Computed values

1. CaAlSiO<sub>5</sub>H (P2<sub>1</sub>2<sub>1</sub>2<sub>1</sub>): r2SCAN shifted to the HSE06 gap refractive index at long wavelengths 1.70, electronic permittivity 2.88, refractive index at 589 nm 1.71, birefringence at long wavelengths 0.014, birefringence at 589 nm 0.014, Abbe number 79
2. NH<sub>4</sub>NaMnP<sub>2</sub>O<sub>7</sub>·3H<sub>2</sub>O (Cc): r2SCAN+U shifted to the HSE06 gap refractive index at long wavelengths 1.56, electronic permittivity 2.45, refractive index at 589 nm 1.58, birefringence at long wavelengths 0.009, birefringence at 589 nm 0.009, Abbe number 74
3. GaBiO<sub>3</sub> (P4mm): r2SCAN shifted to the HSE06 gap refractive index at long wavelengths 2.26, electronic permittivity 5.11, refractive index at 589 nm 2.34, birefringence at long wavelengths 0.148, birefringence at 589 nm 0.177, Abbe number 21
4. C14H11NO4S (P-1): r2SCAN+rVV10 shifted to the HSE06 gap refractive index at long wavelengths 1.77, electronic permittivity 3.12, refractive index at 589 nm 1.81, birefringence at long wavelengths 0.226, birefringence at 589 nm 0.258, Abbe number 22
5. BiCa<sub>3</sub>P (C2/c): r2SCAN+rVV10 shifted to the HSE06 gap refractive index at long wavelengths 3.02, electronic permittivity 9.10, refractive index at 589 nm 3.84, birefringence at long wavelengths 0.066, birefringence at 589 nm 0.060, onset of direct absorption at 1 per μm 1.50 eV
6. NaRbPoCl<sub>6</sub> (P312): r2SCAN+rVV10 shifted to the HSE06 gap refractive index at long wavelengths 1.82, electronic permittivity 3.31, refractive index at 589 nm 1.88, birefringence at long wavelengths 0.004, birefringence at 589 nm 0.005, Abbe number 18
7. barium thorium cadmium antimonide (Ba2ThCd2Sb4) (C2/m): r2SCAN+rVV10 shifted to the HSE06 gap refractive index at long wavelengths 3.84, electronic permittivity 14.7, refractive index at 589 nm 4.32, birefringence at long wavelengths 0.199, birefringence at 589 nm 0.984, onset of direct absorption at 1 per μm 0.58 eV
8. Na<sub>6</sub>BrCl<sub>5</sub> (C2/m): r2SCAN shifted to the HSE06 gap refractive index at long wavelengths 1.60, electronic permittivity 2.57, refractive index at 589 nm 1.62, birefringence at long wavelengths 0.000, birefringence at 589 nm 0.000, Abbe number 46